First-principles data

Within PET-MAD-S 1.6 (machine-learned potential), SnPb2S3 (Immm) (+4.5% biaxial strain in the (001) plane) is found to have a lowest optical phonon at the zone centre (negative if imaginary) of -136.2 cm⁻¹.
TcRuSr2O6 (Cmcm, No. 63) was studied in r²SCAN, where its density equals 6.37 g/cm³, its energy above competing phases equals 11 meV/atom and its cohesive energy equals 5.55 eV/atom.
Within r²SCAN, NaCdAs (Pnma) is found to have a density of 5.14 g/cm³, an energy above competing phases of -99 meV/atom and a cohesive energy of 2.18 eV/atom.
RuMoSr4O8 (Cmmm, No. 65) was studied in PET-MAD-S 1.6 (machine-learned potential), where its volume equals 13.8 Å³/atom.
Within r²SCAN+D4, YTeBr (Pmmn, No. 59) is found to have a volume of 35.2 Å³/atom.
Within HSE06, Mg2SbI (I-42d, No. 122) is found to have a theoretical band gap of 2.29 eV.
Within PBEsol, CrAuS2 (R-3m, No. 166) is found to have a theoretical band gap of 0.44 eV.
FeNaK3Cl6 (P2_1/m, No. 11) was studied in r²SCAN+U+rVV10, where its density equals 1.50 g/cm³ and its energy above competing phases equals 134 meV/atom. Experimentally, FeNaK3Cl6 (rinneite, R-3c) has a density of 2.347 g/cm³.